First-principles data

| formula | space group | method | Fermi-level DOS including spin-orbit effects [per eV per atom] | cohesive energy including spin-orbit coupling [eV atom⁻¹] |
|---|---|---|---|---|
| orthorhombic La3RuPt | No. 62 | DFT-r2SCAN | 0.71 | 5.24 |